Calculated properties

Within hybrid DFT (HSE06), orthorhombic Mg2CdSc6Ga3 (space group No. 65) is found to have a density of states within about 0.4 eV of the Fermi level of 0.489 states/eV per atom.

monoclinic C8H5NiS3Se2 (space group No. 4) was studied in r²SCAN+rVV10, where its field gradient Vzz (Ni) equals 11.8 ×10²¹ V/m², its field gradient's asymmetry (Ni) equals 0.94, its quadrupole coupling size (Ni) equals 46.2 MHz and its highest NQR line (Ni) equals 26.3 MHz.

Within HSE06, as a correction to r²SCAN+rVV10, the orthorhombic Cd5(SH)S4Cl (0 1 0) surface (space group No. 31) is found to have a surface ionisation energy by HSE06 of 7.04 eV and a surface electron affinity by HSE06 at the most stable face of 4.80 eV.

hexagonal InNb3S6 (space group No. 193) was studied in DFT (r2SCAN), where its bulk modulus equals 45 GPa.

K2CeNb5O15 (space group P4/mbm) was studied in r²SCAN+U, where its net magnetic moment equals 0.0 μB/atom.

Within r²SCAN+rVV10 shifted to the HSE06 gap, laurionite-type Ba(OH)I is found to have an onset of direct absorption at 1 per μm of 5.33 eV, a calculated onset above band gap of 0.06 eV, an onset of direct absorption at 10 per μm of 5.69 eV, a direct absorption at 589 nm of 0.00 per μm and an efficiency of an ideal solar cell 0.5 μm thick by direct absorption of 0.0 %.

n-butane (C4H10) (under an applied pressure of 4 GPa) was studied in HSE06+D3, where its longest distance from H to its first shell of neighbours equals 1.093 Å and its change in volume equals -21.18 %.

rhombohedral Cs2O(10-14) deposited on trigonal Ge3N4(10-10) was studied in r²SCAN+rVV10, where its work of separation equals 2.11 J/m², its shortest distance across equals 1.71 Å and its interface dipole equals -2.70 eV.

orthorhombic LaMgB3O7 (space group No. 67) was studied in DFT (r2SCAN), where its isochoric specific heat at 298 K equals 0.554 J/(g K).

Within DFT (r2SCAN), tetragonal ZrPd12Sn3 (space group No. 123) is found to have a mean interband ε2 from 800 to 2500 nm of 42.

orthorhombic Y2AgIn2 (space group No. 38) was studied in DFT (r2SCAN), where its nearest neighbours (Ag–In) equals 2.78 Å, its nearest neighbours (Y–Ag) equals 3.17 Å and its nearest neighbours (Y–In) equals 3.20 Å.

Within DFT (r2SCAN), hexagonal YFe3Co2 (space group No. 191) is found to have a reflectance (450 nm) of 57 %, a reflectance (550 nm) of 56 %, a reflectance (633 nm) of 56 % and a reflectance (650 nm) of 57 %.